Simulation summary

r²SCAN run on Mg3Cu5 (space group Cmmm, No. 65) finished: L* (CIELAB colour) = 84, CIELAB red-green coordinate a* = 3, color parameter b* = -5, chroma (C*ab) = 6
LDA run on platinum manganese (MnPt) (space group Pmma, No. 51) (remark: not the ground state; doubtful: it relaxed to a cell whose proportions differ from the given one's by over 8%) finished: total magnetic moment per atom = 0.22 μ_B/atom
HISS run on In2Ga2P3As (space group Cm), (010) surface, 4.0 Å film finished: surface IP = 6.30 eV
r2SCAN+rVV10 run on Ag2Au3S3 (space group C2) finished: K0 = 43 GPa
PBEsol+DMFT run on lutetium nickel borocarbide (LuNi2B2C) (space group I4/mmm, No. 139) finished: largest long-lived d-shell local moment in the paramagnetic state = 0.037 μB, maximum instantaneous local moment of a d shell = 1.049 μB, quasiparticle mass enhancement factor m*/mb = 1.168
r²SCAN run on Nb8Mo6O7 (space group P4/mmm, No. 123) finished: theoretical Eg = 0.00 eV
r²SCAN run on ZrRuB4 (space group Cmmm, No. 65) finished: density of states at the Fermi energy = 0.25 per eV per atom
r²SCAN run on Sc2Co2Ge (space group Immm) finished: total magnetic moment per atom = 0.20 μ_B/atom